Computed values

Formula	Space group	Case	Method	Frequency below which heat is carried in 100 nm grains (50%) [cm-1]	Frequency below which heat is carried in 100 nm grains (90%) [cm-1]
Cu2InGaS4	No. 82	at 600 K	DFT-r2SCAN	44	74